Computed values

At the DFT-r2SCAN level, Ca5Au4Bi (P4/mmm) shows a bare Drude plasma energy of 5.84 eV, a smallest principal Drude plasma energy ħω_p of 3.64 eV, a lowest plasmon frequency of 10.83 eV, a plasmonic figure of merit −ε′/ε″ at 633 nm of 0.90, a total solar absorptance of an opaque surface of 30 % and a visible transmittance T_vis at a film thickness of 10 nm of 50 %.